We ran r²SCAN on Ga3Ca4Ge (Pmm2, No. 25) and found that its unscreened plasma energy of the conduction electrons is 2.99 eV, its minimum principal-axis bare plasma energy ħω_p,min is 1.85 eV, its lowest volume plasmon energy Ep is 12.37 eV, its solar absorptance at zero transmittance is 53 %, its VLT (10 nm film) is 30 % and its width of the hyperbolic region is 0.15 eV.
When NiZr3S (Pnma, No. 62) is calculated with r²SCAN, the CIE 1976 lightness is 77, the CIELAB a* (+ red, − green) is 1, the b* coordinate in CIELAB colour space is 2 and the CIELAB chroma C* is 2.